{"compound": "two-layer pseudowollastonite (calcium metasilicate)", "method": "r²SCAN", "unit cell volume (Z = 12) [Å³]": 791.9}
{"compound": "alpha-uranium metal", "method": "r²SCAN", "unit cell volume (4 atoms) [Å³]": 78.40, "volume per atom [Å³]": 19.60}